Simulation summary

formula  symmetry  case  theory  temperature of its mean structure's first change of symmetry in dynamics under a universal potential [K]
ScIn  P4/mmm  temperature: 1600  PET-OMat, by heating in classical dynamics  1200